Calculated properties

- tetragonal Fr₂KGa₉ (space group I4̄m2): r²SCAN volume of the unit cell 620.4 Å³, number of formula units Z 2, volume per atom 25.85 Å³